Calculated properties

Formula, Space group, Theory, Volume of the conventional unit cell [Å³], Number of atoms in the cell
Na2Rb3I5, Immm, r2SCAN, 836.5, 20
In4AgNi, P4/mmm, PBEsol, 126.9, 6